crystal; symmetry; method; result
CaGeP2; I-42d; PBEsol; unit cell volume (Z = 4) 356.7 Å³
Co8PtIr; #156; SevenNet-0 (machine-learned potential); "volume of the conventional unit cell 119.8 Å³; number of formula units Z 1; volume per atom 11.98 Å³"
C4H10N2S4; #14; rVV10; "unit cell volume (40 atoms) 494.3 Å³; volume per atom 12.36 Å³"
Mg2AgZn2Hg; C2/m; r2SCAN; "unit cell volume (12 atoms) 218.4 Å³; volume per atom 18.20 Å³"
RhCu9Al8; #164; r2SCAN; "volume of the unit cell 229.7 Å³; number of atoms in the cell 18"
Nb2WTiO8; #65; PBEsol; "unit cell volume (Z = 2) 269.0 Å³; volume per atom 11.21 Å³"
Sr2Mg2CoF10; #12; PBE+U; unit cell volume (Z = 4) 775.2 Å³
CrB-type CuZr; -; PBE; "unit cell volume (Z = 4) 141.6 Å³; volume per atom 17.70 Å³"